According to TASK, InS in Pnnm (remark: doubtful) has an optical extinction coefficient at a wavelength of 589 nm of 0.000.